First-principles data

r2SCAN+rVV10 run on KCaP (P4/nmm) finished: unit cell volume (Z = 2) = 184.9 Å³, volume per atom = 30.82 Å³